Simulation summary

Li$_{2}$Ga$_{2}$GeS$_{6}$ (space group Fdd2) / r2SCAN (remark: signs depend on the cell's orientation) / second-harmonic coefficient (d31) 9.34 pm/V / second-harmonic coefficient (d32) -3.77 pm/V / second-harmonic coefficient (d33) -2.19 pm/V
BaAu$_{2}$F$_{8}$ (space group I$\bar{4}$) / r2SCAN (remark: signs depend on the cell's orientation) / second-harmonic coefficient (d31) -0.61 pm/V / second-harmonic coefficient (d14) -0.37 pm/V
silver metasilicate (Ag$_{2}$SiO$_{3}$) (space group P2$_{1}$2$_{1}$2$_{1}$) / r2SCAN (remark: signs depend on the cell's orientation) / second-harmonic coefficient (d14) 0.25 pm/V
half-Heusler TaFeSb / r2SCAN (remark: signs depend on the cell's orientation) / second-harmonic coefficient (d14) 79.5 pm/V
Ga2SiTe (space group I-42d) / r2SCAN (remark: signs depend on the cell's orientation) / second-harmonic coefficient (d14) -145 pm/V
ZnBeS$_{2}$ (space group Pmn2$_{1}$) / r2SCAN (remark: signs depend on the cell's orientation) / second-harmonic coefficient (d32) 5.99 pm/V / second-harmonic coefficient (d31) -5.24 pm/V / second-harmonic coefficient (d33) -0.05 pm/V